First-principles data

formula; space group; functional; result
cubic ZnTe; -; bond-order (force field); "cell volume 219.1 Å³; number of formula units Z 4; volume per atom 27.39 Å³"
CdZn4S3Te2; No. 44; vdW-DF-C09; "cell volume 483.4 Å³; number of atoms in the cell 20"
CuAg4Al4; No. 139; r2SCAN; "cell volume 283.0 Å³; number of atoms in the cell 18"
FeCoB2; No. 38; PBE; cell volume (Z = 2) 62.97 Å³
Ca3AgGa; No. 63; r2SCAN; "cell volume 563.6 Å³; number of atoms in the cell 20"
NaLiHfTeO6; No. 146; HSE06; "cell volume (hexagonal axes) 377.0 Å³; number of formula units Z 3"
SnSi3; No. 8; LDA; "cell volume 180.7 Å³; number of formula units Z 2"
Ru4Ir4Ni; No. 139; PBEsol; "cell volume 240.9 Å³; number of formula units Z 2; volume per atom 13.39 Å³"
Cd6Te5Se; No. 157; r2SCAN+D4; cell volume (12 atoms) 405.5 Å³
PbGeTeO6; No. 188; r2SCAN; cell volume (18 atoms) 247.2 Å³
RbAu; No. 225; r2SCAN; "cell volume 336.8 Å³; number of formula units Z 4"
Ca7Mg24SnO32; No. 69; r2SCAN0; "cell volume 2657 Å³; number of atoms in the cell 256; volume per atom 10.38 Å³"